Simulation summary

Q: What does r²SCAN+rVV10 give for C12H12N4O3 (P-1, #2)?
A: The ΔE_hull is 246 meV per atom, the cohesive energy Ec is 4.97 eV per atom and the calculated density is 1.58 g/cm^3.

Task: estimate the DFT (r2SCAN) result for KZnInF6 (P-31c, #163).
Answer: ΔE_hull 24 meV per atom, cohesive energy Ec 3.92 eV per atom and calculated density 3.75 g/cm^3

Q: What does r²SCAN+rVV10 give for Ba2SeS (I41/amd, #141)?
A: The ΔE_hull is 7 meV per atom, the cohesive energy Ec is 4.97 eV per atom and the calculated density is 4.66 g/cm^3.

Task: estimate the r²SCAN+rVV10 result for CsBSe2 (C2/c, #15).
Answer: ΔE_hull 21 meV per atom, cohesive energy Ec 3.91 eV per atom and calculated density 4.39 g/cm^3

Measurements on RbMgCl3 (P63/mmc) find a density of 2.77 g/cm³ (6H, single crystal).
Q: What does r²SCAN+rVV10 give for 6H-RbMgCl3 (P63/mmc)?
A: The ΔE_hull is 0.0 meV per atom, the cohesive energy Ec is 3.62 eV per atom and the calculated density is 2.87 g/cm^3.

Task: estimate the r²SCAN+U result for BiMn2O2(AsO4) (Pnma, #62).
Answer: ΔE_hull 4 meV per atom, calculated density 5.82 g/cm^3 and formation enthalpy with spin-orbit coupling -1.709 eV per atom

Task: estimate the DFT (r2SCAN) result for AgCuF6 (P312, #149).
Answer: ΔE_hull 12 meV per atom, cohesive energy Ec 2.91 eV per atom and calculated density 5.00 g/cm^3

Task: estimate the r²SCAN+U result for Cu2In2O5 (P2/c, #13).
Answer: ΔE_hull 10 meV per atom and calculated density 6.77 g/cm^3

Q: What does r²SCAN+U+rVV10 give for PbMgMnBr6 (P-31c, #163)?
A: The ΔE_hull is 33 meV per atom, the calculated density is 4.80 g/cm^3 and the formation enthalpy with spin-orbit coupling is -1.273 eV per atom.

Q: What does r²SCAN+rVV10 give for NaGaSn2Cl6 (R3, #146)?
A: The ΔE_hull is 107 meV per atom, the cohesive energy Ec is 3.17 eV per atom, the calculated density is 3.19 g/cm^3 and the formation enthalpy with spin-orbit coupling is -1.266 eV per atom.

Task: estimate the r²SCAN+rVV10 result for Rb6OBr4 (R-3c, #167).
Answer: ΔE_hull 0.0 meV per atom, cohesive energy Ec 3.02 eV per atom and calculated density 3.58 g/cm^3

Q: What does DFT (r2SCAN) give for Ba2ZnMoO6 (Fm-3m, #225)?
A: The ΔE_hull is 0.0 meV per atom, the cohesive energy Ec is 5.41 eV per atom and the calculated density is 6.62 g/cm^3.

Q: What does r²SCAN+U give for Ca3V10O25 (P1, #1)?
A: The ΔE_hull is 56 meV per atom and the calculated density is 3.56 g/cm^3.

Q: What does DFT (r2SCAN) give for Ba3Sc2O5S (P4/mmm)?
A: The ΔE_hull is 0.0 meV per atom, the cohesive energy Ec is 6.11 eV per atom and the calculated density is 5.19 g/cm^3.

Task: estimate the r²SCAN+rVV10 result for Mg(HF)2(AsF6)2 (P-1, #2).
Answer: ΔE_hull 7 meV per atom, cohesive energy Ec 3.74 eV per atom and calculated density 3.28 g/cm^3

Q: What does r²SCAN+rVV10 give for Ba4RhCu2Zn (P-6m2, #187)?
A: The ΔE_hull is 39 meV per atom, the cohesive energy Ec is 3.21 eV per atom and the calculated density is 4.93 g/cm^3.